Simulation summary

Calculations on HgO in No. 154 with r²SCAN+rVV10 yield an isochoric heat capacity (50 K) of 19.0 J/(mol K), an isochoric heat capacity (100 K) of 28.0 J/(mol K), an isochoric heat capacity (200 K) of 37.6 J/(mol K), an isochoric heat capacity (298 K) of 42.8 J/(mol K), an isochoric heat capacity (600 K) of 47.8 J/(mol K) and an isochoric heat capacity (1000 K) of 49.0 J/(mol K). In experiments on HgO (Pnma), the heat capacity is 44.05 J/(mol K) (298.15 K).
With r2SCAN, we obtain for Sc2RhAl3 in No. 166 an energy above hull of 29 meV/atom, a cohesive energy of 4.83 eV/atom, a states at Fermi level of 0.59 per eV per atom, an unenhanced Sommerfeld coefficient of 8.40 mJ/(mol K²) and a density of 4.43 g/cm³.
With PBEsol+DMFT, we obtain for FeCuP in No. 129 an electronic heat capacity coefficient γ of 4.686 mJ/(mol K²).
With r²SCAN+rVV10, we obtain for Ba4AgGa in No. 123 an energy above hull of 14 meV/atom, a cohesive energy of 2.76 eV/atom, a states at Fermi level of 0.73 per eV per atom, an unenhanced Sommerfeld coefficient of 10.26 mJ/(mol K²) and a density of 4.69 g/cm³.
With PBEsol+DMFT, we obtain for Zr2VTiSi4 in No. 6 an electronic heat capacity coefficient γ of 14.256 mJ/(mol K²).
Calculations on a-Si21Se79 (at.%) with r²SCAN+rVV10 (remark: a learned potential made the glass) yield a vibrational entropy at 300 K of 4.63 k_B per atom and a zero-point energy of 34.2 meV/atom.
With r2SCAN, we obtain for Y5Cu2Ga in I4/mcm an energy above hull of 40 meV/atom, a cohesive energy of 4.19 eV/atom, a states at Fermi level of 1.17 per eV per atom, an unenhanced Sommerfeld coefficient of 22.08 mJ/(mol K²) and a density of 5.44 g/cm³.
Calculations on La8CoRu2 in No. 12 with r2SCAN yield an energy above hull of 71 meV/atom, a cohesive energy of 4.59 eV/atom, a states at Fermi level of 0.96 per eV per atom, an unenhanced Sommerfeld coefficient of 24.8 mJ/(mol K²) and a density of 6.48 g/cm³.
Calculations on Na2MnI5 in No. 8 with r²SCAN+U+rVV10 yield an energy above hull of 124 meV/atom, a states at Fermi level of 0.19 per eV per atom, an unenhanced Sommerfeld coefficient of 3.60 mJ/(mol K²), a density of 4.08 g/cm³ and a formation energy with spin-orbit coupling of -0.921 eV/atom.
Calculations on LiRhCd2 in No. 225 with r2SCAN yield an energy above hull of 0.0 meV/atom, a cohesive energy of 2.58 eV/atom, a states at Fermi level of 0.33 per eV per atom, an unenhanced Sommerfeld coefficient of 3.12 mJ/(mol K²) and a density of 8.41 g/cm³.
With PBEsol+DMFT, we obtain for Hf2Mn3Ru in No. 166 an electronic heat capacity coefficient γ of 46.680 mJ/(mol K²).
With PBEsol, we obtain for Ta3Pd in No. 223 a lowest optical phonon at the zone centre (negative if imaginary) of 83.23 cm⁻¹, a mean linear thermal expansion coefficient at 300 K of 6.288 10⁻⁶/K, a mean Grüneisen parameter at 300 K of 1.748, a heat capacity at constant pressure at 300 K of 99.92 J/(mol K) and an entropy at 298.15 K of 157.68 J/(mol K).
Calculations on Ti4Mn4Al in No. 148 (double counting: fixed, bands: r2scan, kelvin: 600) with r²SCAN+DMFT at 600 K with a fixed double counting yield a magnetic ions' share of the states at the poorer edge of the gap by DMFT, taken as 0 if there is no gap or a wide band sets it of 0.00 % and an electronic heat capacity coefficient by DMFT of 57.6 mJ/(mol K²).
With r2SCAN, we obtain for RbAg3S2 in No. 12 a vibrational entropy (50 K) of 61.8 J/(mol K), a vibrational entropy (100 K) of 129.6 J/(mol K), a vibrational entropy (200 K) of 218.4 J/(mol K), a vibrational entropy (298 K) of 274.8 J/(mol K), a vibrational entropy (600 K) of 377.4 J/(mol K) and a vibrational entropy (1000 K) of 453.6 J/(mol K).
With r²SCAN, harmonic, we obtain for BaCuSb in No. 194 a vibrational entropy at 298 K by r2SCAN of 133.2 J/(mol K), a highest phonon at Γ without the LO shift by r2SCAN of 162 cm⁻¹, a most imaginary phonon (negative, or 0 if there is none) by r2SCAN of 0 cm⁻¹, a lowest optical phonon at Γ (negative if imaginary) by r2SCAN of 62 cm⁻¹, a mean phonon frequency by r2SCAN of 102 cm⁻¹ and a zero-point energy by r2SCAN of 19.1 meV per atom.
With PBEsol+DMFT, we obtain for CrFe2Rh in I-4m2 an electronic heat capacity coefficient γ of 31.684 mJ/(mol K²).
Calculations on ZnCr3Ge3Ta5N16 in No. 1 with a learned potential, harmonic, at constant volume, without any electrons' part, on a structure that the potential relaxed and DFT didn't yield a harmonic heat capacity at 298 K by a learned potential of 493 J/(mol K).
With PBEsol+DMFT, we obtain for the (010) face of TiCo3Al2 in No. 65 (6.1 Å film) an electronic heat capacity coefficient γ of 15.024 mJ/(mol K²).
With a learned potential, harmonic, on a structure that the potential relaxed and DFT didn't, we obtain for Ca2C in No. 123 a ratio of the lowest phonon gap's upper edge to its lower (1 if there is no gap) by a learned potential of 1.15, a zero-point energy by a learned potential of 49.9 meV per atom and a vibrational entropy at 298 K by a learned potential of 90.6 J/(mol K).
Calculations on Ti2TaGe2 in P4/mbm with PBEsol+DMFT yield an electronic heat capacity coefficient γ of 5.950 mJ/(mol K²).
With PET-OMAD-S (machine-learned potential), we obtain for HfPtSi in Pnma a lowest optical phonon at the zone centre (negative if imaginary) of 79.50 cm⁻¹, a mean linear thermal expansion coefficient at 300 K of 8.641 10⁻⁶/K, a mean Grüneisen parameter at 300 K of 2.030, a heat capacity at constant pressure at 300 K of 69.42 J/(mol K) and an entropy at 298.15 K of 96.57 J/(mol K).
Calculations on Ce3Ga in No. 221 with r2SCAN yield an energy above hull of 3 meV/atom, a cohesive energy of 4.02 eV/atom, a states at Fermi level of 1.59 per eV per atom, an unenhanced Sommerfeld coefficient of 15.00 mJ/(mol K²) and a density of 7.84 g/cm³.
Calculations on LaIrIn in No. 12 with r2SCAN yield an energy above hull of 18 meV/atom, a cohesive energy of 5.24 eV/atom, a states at Fermi level of 0.42 per eV per atom, an unenhanced Sommerfeld coefficient of 2.94 mJ/(mol K²), a density of 10.16 g/cm³ and a formation energy with spin-orbit coupling of -0.743 eV/atom.
Calculations on Zr2V2PtSe10 in No. 156 with PBEsol+DMFT yield an electronic heat capacity coefficient γ of 77.61 mJ/(mol K²).